formula, space group, system, method, remark, substitution energy [eV]
Li2SrGeS4, I-42m, "Sb incorporated on the Ge sublattice (SbGe), under +0.8% of biaxial strain in the (001) plane, 1 in 4", PET-OMat-S (machine-learned potential), -, 1.60
TiSnS2Se2, P3m1, "In incorporated on the Sn sublattice (InSn), 1 in 4", optB88-vdW, doubtful: it includes the strain energy of another functional's geometry, 0.02
WC-type NbN, P-6m2, "C substituting for N, 1 in 18", MACE-MPA-0 (machine-learned potential), -, 2.15
MoSi5C6, Cm, "P incorporated on the C sublattice (PC) (site 6 of 6), 1 in 18", RPBE, doubtful: it includes the strain energy of another functional's geometry, -0.27
double perovskite Ba2FeMoO6, Fm-3m, "Ta incorporated on the Mo sublattice (TaMo), 1 in 4", DFT (PBE), -, -2.96
lautite (CuAsS), Pnma, "Ge incorporated on the As sublattice (GeAs), 1 in 8", DFT (r2SCAN), -, -0.16
indium gallium aluminum arsenide (InGa2AlAs4), R3m, "Ru incorporated on the Ga sublattice (RuGa) (site 1 of 4), 1 in 12", PET-OMat-S+D3(BJ) (machine-learned potential), -, 2.20
Li2AuGa, F-43m, "Si substituting for Ga, 1 in 8", vdW-DF-cx, doubtful: it includes the strain energy of another functional's geometry, 0.13
CaSnF6, R-3, "Ga substituting for Sn, 1 in 4", SevenNet-l3i5 (machine-learned potential), -, 1.92
GaAlO3, R-3, "Pb substituting for Ga, 1 in 8", DFT (PBE), doubtful: it includes the strain energy of another functional's geometry, 4.27
yttrium cobalt germanide (YCo2Ge2), I4/mmm, "Ni incorporated on the Co sublattice (NiCo), 1 in 10", LAK, doubtful: it includes the strain energy of another functional's geometry, -0.46
MoSiC2, P6_3mc, "Al incorporated on the Si sublattice (AlSi), 1 in 8", PET-OMat-S (machine-learned potential), -, 0.34
Cd2SSe, P4/mmm, "I incorporated on the S sublattice (IS), 1 in 8", DFT (PBEsol), doubtful, 0.11
MgZn5S3Te3, Pm, "Cu incorporated on the Zn sublattice (CuZn) (site 2 of 5), 1 in 10", DFT (r2SCAN), -, 1.09
Si3C, P3m1, "P incorporated on the C sublattice (PC), 1 in 9", DFT (r2SCAN), doubtful: it includes the strain energy of another functional's geometry, -0.58
Pb4SSe3, R-3m, "Sb incorporated on the Se sublattice (SbSe) (site 1 of 2), 1 in 12", PET-OMat-S (machine-learned potential), -, 1.76